DFT results

| compound | symmetry | functional | ε$_{2}$^inter(0.5 eV) | ε$_{2}$^inter(0.75 eV) | ε$_{2}$^inter(1 eV) | ε$_{2}$^inter(1.25 eV) | ε$_{2}$^inter(1.5 eV) | ε$_{2}$^inter(2 eV) |
|---|---|---|---|---|---|---|---|---|
| Hf4Au2CN | P-3m1 | r²SCAN | 63 | 39 | 38 | 24 | 20 | 14 |
| GeIrO$_{4}$ | Cmmm | r²SCAN | 25 | 14 | 3.6 | 2.7 | 1.3 | 0.31 |